Formula & Space group & Case & Method & Result \\
\hline
Ni$_{8}$Pd$_{2}$Cu & P$\bar{1}$ & - & r2SCAN & avg. Bader vol. (Ni) 10.8 Å3; avg. Bader vol. (Pd) 14.6 Å3; avg. Bader vol. (Cu) 10.6 Å3 \\
ScRuRhIn & Pmmm & - & r2SCAN & n(In 5s) per atom summed over filled states 1.0; mean energy of the filled indium 5s states measured from the Fermi level -6.43 eV; n(In 5p) per atom summed over filled states 2.2; mean energy of the filled indium 5p states measured from the Fermi level -3.00 eV \\
C$_{32}$H$_{34}$Cl$_{4}$O$_{6}$W$_{2}$ & P$\bar{1}$ & - & HSE06 & calculated minimum direct band gap 3.06 eV; calculated band gap with SOC 3.03 eV; calculated smallest same-k valence-to-conduction gap with SOC 3.05 eV \\
Nb12RuSn3 & Pmmm & - & r2SCAN & avg. Bader vol. (Nb) 16.9 Å3; avg. Bader vol. (Ru) 21.4 Å3; avg. Bader vol. (Sn) 22.3 Å3 \\
indium oxide & Pnma & mobile electrons & HSE06 + spin-orbit coupling & thermoelectric power (TEP) at 600 K with doping of 1e+18 per cubic centimetre -355 μV K⁻¹; thermoelectric power (TEP) at 600 K with doping of 1e+19 per cubic centimetre -171 μV K⁻¹; thermoelectric power (TEP) at 600 K with doping of 1e+20 per cubic centimetre -52 μV K⁻¹ \\
KLaAlNbO$_{6}$ & F$\bar{4}$3m & - & r2SCAN & calculated density 5.56 g/cm³; energy above the lowest-energy combination of other phases 57 meV/atom; crystal binding energy relative to isolated atoms 6.33 eV per atom \\
Eu$_{2}$Cu(SO$_{4}$)$_{2}$(OH)$_{4}$ & P2$_{1}$/c & - & r²SCAN+U & hull distance 0.0 meV/atom; calculated density 4.49 g/cm³ \\
La$_{2}$PdPt$_{3}$Sn$_{2}$ & P3m1 & - & r2SCAN & hyperbolic spectral bandwidth Δ(ħω) 0.00 eV; average interband dielectric loss factor ε″ over the 800–2500 nm band 20 \\